First-principles data

NaY(PO<sub>4</sub>)F (C2/m) by r2SCAN → density 3.90 g/cm³, energy above competing phases 2 meV/atom, cohesive energy 5.81 eV/atom